When Cu3TeS2 (C2/m) is calculated with r²SCAN, the absorption of a small sphere in water (400 to 700 nm) is 27 μm²/μm³ and the absorption of a small sphere in water (700 to 1350 nm) is 13 μm²/μm³.